{"formula": "CsRbBr2", "sg": "P-6m2", "xc": "DFT (r2SCAN)", "cell volume V [Å³]": 179.4, "number of formula units Z": 1}
{"formula": "orthorhombic Ba2ZnF6", "sg": "Cmce", "xc": "DFT (PBEsol)", "cell volume V (Z = 4) [Å³]": 534.2}
{"formula": "hexagonal ScRuGe", "sg": "P-62m", "xc": "DFT (PBEsol)", "cell volume V [Å³]": 142.0, "number of atoms in the cell": 9, "volume per atom [Å³]": 15.78}
{"formula": "TaRuN2", "sg": "P-6", "xc": "DFT (PBE)", "cell volume V [Å³]": 133.4, "number of formula units Z": 3}